First-principles data

LaCoSiN [P4/nmm, No. 129] by r²SCAN → cell volume V (Z = 2) 120.4 Å³
In2SbAs [R3m, No. 160] by GGA-PBEsol → conventional cell volume (hexagonal axes, 24 atoms) 753.5 Å³, volume per atom 31.40 Å³
MgAl2Si2 [P-3m1, No. 164] by r²SCAN → volume of the conventional unit cell 95.40 Å³, number of atoms in the cell 5
CdHgZn2Se4 [P-42m] by Stillinger-Weber (force field) → unit cell volume 201.7 Å³, number of formula units Z 1
iron (Fe) [P6/mmm, No. 191] by GGA-PBEsol → unit cell volume 29.94 Å³, number of atoms in the cell 3
Sr2Al6O11 [Pnnm] by r²SCAN → conventional cell volume (76 atoms) 899.8 Å³
Ni4AlSi [P-6m2, No. 187] by GGA-PBEsol → cell volume 65.50 Å³, number of formula units Z 1
YSc2InP [P4/mmm, No. 123] by r²SCAN → unit cell volume 125.9 Å³, number of atoms in the cell 5
MgMo2C3 [P63/mmc] by GGA-PBEsol → unit cell volume (Z = 2) 125.4 Å³, volume per atom 10.45 Å³
PdCuSbO [P4/nmm, No. 129] by MACE-MPA-0 (machine-learned potential) → unit cell volume 155.1 Å³, number of formula units Z 2
Rb8K4AsP3 [Imm2, No. 44] by MACE-MPA-0 (machine-learned potential) → cell volume 1273 Å³, number of atoms in the cell 32
GeNb3C3Sn [Pmm2] by rSCAN → unit-cell volume (8 atoms) 135.5 Å³
Cu3SbTe4 [I-42m, No. 121] by r²SCAN → unit cell volume (Z = 2) 446.4 Å³
Ta3Cr [P4/mmm, No. 123] by PET-OMat-S (machine-learned potential) → unit cell volume 66.55 Å³, number of atoms in the cell 4
Cu2CdTiSe4 [Fmm2, No. 42] by r²SCAN → unit cell volume 746.5 Å³, number of atoms in the cell 32
InAsS2Se2 [C2, No. 5] by r²SCAN → volume of the conventional unit cell 338.7 Å³, number of atoms in the cell 12